DFT results

rSCAN predicts that cubic Mg2Cu6B (space group Fm-3m) has a unit cell volume of 449.2 Å³ and a number of atoms in the cell of 36.